[LDA] BiTe (Fm-3m): conventional cell volume (8 atoms) = 254.7 Å³
[HSE06] Mg3MoO6 (C2/m, No. 12): cell volume (Z = 2) = 211.0 Å³
[revTPSS] Pd5Pt10ScZr4 (P4/mmm, No. 123): unit cell volume (Z = 1) = 316.0 Å³
[Stillinger-Weber (force field)] Cd3ZnHgSeTe4 (C222): volume of the unit cell (40 atoms) = 1258 Å³, volume per atom = 31.45 Å³
[r²SCAN] gold monosulfide (AuS) (C2/c, No. 15): volume of the unit cell = 162.4 Å³, number of formula units Z = 4
[GGA-PBEsol] HgZnSe2 (P3m1): volume of the unit cell = 204.0 Å³, number of atoms in the cell = 8
[r²SCAN] Cu3Pt4 (R3, No. 146): volume of the conventional unit cell (hexagonal axes) = 291.3 Å³, number of formula units Z = 3
[r2SCAN+rVV10] Br5CaNaTl2 (Cmc21, No. 36): volume of the unit cell (36 atoms) = 1149 Å³
[r²SCAN] cobalt monophosphide (CoP) (Pnma, No. 62): conventional cell volume = 90.40 Å³, number of atoms in the cell = 8, volume per atom = 11.30 Å³
[GGA-PBEsol] Co11Pb4Si (Pm-3m, No. 221): unit cell volume = 213.0 Å³, number of atoms in the cell = 16
[GGA-PBEsol] Cs2Na2SeTe (P4mm, No. 99): unit cell volume = 215.4 Å³, number of formula units Z = 1
[GGA-PBE] Nb4Sc (P4/nmm, No. 129): conventional cell volume (10 atoms) = 194.1 Å³
[r²SCAN] Al4InNP4 (R3m, No. 160): conventional cell volume (hexagonal axes, 30 atoms) = 580.7 Å³, volume per atom = 19.36 Å³
[r2SCAN+rVV10] beta-strontium cyanamide: unit cell volume (hexagonal axes, 12 atoms) = 203.6 Å³
[r²SCAN] AlLi3O3 (C2221, No. 20): conventional cell volume (28 atoms) = 255.6 Å³
[r²SCAN] GaPt2Si2 (P63/mmc, No. 194): cell volume V = 162.8 Å³, number of formula units Z = 2, volume per atom = 16.28 Å³
[GGA-PBEsol] B4Fe2Mo (Immm, No. 71): unit cell volume = 113.9 Å³, number of atoms in the cell = 14
[SOGGA11] AgAuS8Sc2Sn2 (Imm2, No. 44): cell volume V (28 atoms) = 644.9 Å³
[r²SCAN] ZrTa2 (P63/mmc): cell volume V = 240.5 Å³, number of atoms in the cell = 12
[r²SCAN] BaHfNa2Se4 (I-42m, No. 121): volume of the conventional unit cell = 482.3 Å³, number of formula units Z = 2
[r2SCAN+rVV10] BiSbSe5Sn2 (R3m, No. 160): unit cell volume (hexagonal axes) = 764.8 Å³, number of atoms in the cell = 27
[r²SCAN] GaIn2N6Sc3 (P-3m1, No. 164): cell volume V (Z = 1) = 137.5 Å³, volume per atom = 11.46 Å³
[r²SCAN] Co2Mn3NiO8 (C2/m, No. 12): unit cell volume (Z = 2) = 286.7 Å³
[r²SCAN] BeO7Si2Sn2 (P-421m, No. 113): cell volume = 302.4 Å³, number of formula units Z = 2